| compound | symmetry | theory | unscreened intraband plasma energy [eV] | minimum unscreened plasma energy over polarizations [eV] | energy of the lowest plasmon mode [eV] | solar absorptance at zero transmittance [%] | luminous transmittance T_lum for a 10 nm thin film [%] | spectral width of the indefinite-permittivity range [eV] |
|---|---|---|---|---|---|---|---|---|
| Al1 N1 Ni1 Sc1 | No. 129 | r2SCAN | 4.25 | 3.46 | 12.02 | 50 | 38 | 0.00 |